As3SeS2Cl3 (No. 1), P1 ordering, 53% unlike pairs / rev-vdW-DF2 (remark: doubtful: it includes the strain energy of another functional's geometry) / energy relative to the R3 order: 13.04 meV/atom